First-principles data

## Y4Th2HfO12 (space group P-1)
r2SCAN meta-GGA results
cell volume V: 272.5 Å³
number of atoms in the cell: 19
volume per atom: 14.34 Å³

## BeCu$_3$LiSi$_2$SeS$_6$ (space group Cc)
HSE06 hybrid DFT results
unit cell volume: 1004 Å³
number of atoms in the cell: 56
volume per atom: 17.93 Å³

## RuTi$_4$Ge (space group P2$_1$/m)
r2SCAN meta-GGA results
conventional cell volume: 924.0 Å³
number of atoms in the cell: 60

## BaYZn4 (space group C2/m)
r2SCAN meta-GGA results
unit cell volume: 285.1 Å³
number of formula units Z: 2

## NbThO$_4$F (space group C2/c)
r2SCAN meta-GGA results
volume of the unit cell: 438.2 Å³
number of atoms in the cell: 28
volume per atom: 15.65 Å³

## Cu$_2$Nb (space group Immm)
SCAN results
unit-cell volume: 82.27 Å³
number of formula units Z: 2

## CaCl$_2$ (space group Fm-3m)
PET-MAD-S 1.6 (machine-learned potential) results
cell volume V (Z = 4): 300.8 Å³

## ZrLaO$_2$ (space group R-3m)
r2SCAN meta-GGA results
cell volume V (hexagonal axes): 170.9 Å³
number of formula units Z: 3

## Re3MoO12 (space group Cmmm)
PET-OMat-S (machine-learned potential) results
cell volume V (Z = 2): 437.7 Å³

## SnIr$_2$Na$_2$C (space group Immm)
r2SCAN meta-GGA results
volume of the unit cell: 254.0 Å³
number of atoms in the cell: 12
volume per atom: 21.17 Å³

## TlCs$_2$Sb (space group P2$_1$/m)
r2SCAN+rVV10 results
unit-cell volume (8 atoms): 382.9 Å³

## Ta$_2$YLaO$_8$ (space group P2)
DFT (PBEsol) results
cell volume (Z = 1): 154.1 Å³

## Ga$_2$AlPtEu (space group C2)
MACE-MPA-0 (machine-learned potential) results
conventional cell volume: 201.8 Å³
number of atoms in the cell: 10

## RuSi (space group P-6m2)
r2SCAN meta-GGA results
unit cell volume: 28.18 Å³
number of atoms in the cell: 2
volume per atom: 14.09 Å³

## Bi$_2$AgSbO$_6$ (space group R3)
r2SCAN+rVV10 results
unit-cell volume (hexagonal axes, Z = 3): 429.6 Å³
volume per atom: 14.32 Å³

## wurtzite CdSe
vdW-DF2 results
volume of the conventional unit cell (4 atoms): 129.3 Å³

## TiO$_2$(B)
DFT-LDA results
volume of the unit cell (Z = 8): 276.1 Å³

## omega-Ta
PET-OMat-S (machine-learned potential) results
unit cell volume (3 atoms): 55.96 Å³

## Ni$_2$Cu$_4$Sc$_5$Mg (space group Cm)
HSE06 hybrid DFT results
unit-cell volume: 398.6 Å³
number of formula units Z: 2

## Zn$_3$HgSeTe$_3$ (space group Pmm2)
HISS+SOC results
volume of the conventional unit cell: 226.0 Å³
number of atoms in the cell: 8

## NiMnP (space group P4/nmm)
DFT (PBEsol) results
volume of the unit cell: 66.01 Å³
number of formula units Z: 2

## Pd$_4$Se$_3$S$_5$ (space group P3m1)
optB88-vdW results
unit cell volume: 231.7 Å³
number of formula units Z: 1

## Al$_2$Ga$_2$Au$_3$CuTe$_8$ (space group P-4)
r2SCAN meta-GGA results
unit cell volume (16 atoms): 469.4 Å³
volume per atom: 29.34 Å³

## Hg$_3$Mg$_3$Se$_5$Te (space group P3m1)
DFT-LDA results
volume of the conventional unit cell (Z = 1): 336.7 Å³

## H$_3$PO$_4$ (space group P2$_1$/c)
HSE06 hybrid DFT results
volume of the conventional unit cell: 348.2 Å³
number of formula units Z: 4
volume per atom: 10.88 Å³

## Al$_3$Mn$_5$ (space group Im-3m)
MACE-MPA-0 (machine-learned potential) results
volume of the unit cell: 201.0 Å³
number of atoms in the cell: 16
volume per atom: 12.56 Å³

## AlGa$_3$As$_4$ (space group Fmm2)
r2SCAN+rVV10 results
unit cell volume (32 atoms): 722.0 Å³

## InNiCoHf (space group F-43m)
r2SCAN meta-GGA results
remark: doubtful
cell volume (Z = 4): 245.1 Å³
volume per atom: 15.32 Å³

## Fe$_2$OS (space group R-3m)
vdW-DF results
remark: not the ground state
volume of the unit cell (hexagonal axes): 157.0 Å³
number of formula units Z: 3

## Hg$_4$PbS$_3$Se$_2$ (space group Imm2)
r2SCAN meta-GGA results
unit cell volume (20 atoms): 583.2 Å³
volume per atom: 29.16 Å³

## Ga$_2$NiMnSr (space group C2)
PET-OMat-S (machine-learned potential) results
volume of the conventional unit cell: 588.2 Å³
number of formula units Z: 6
volume per atom: 19.61 Å³

## PdAuSb (space group F-43m)
HSE06 hybrid DFT results
unit-cell volume (Z = 4): 254.2 Å³
volume per atom: 21.18 Å³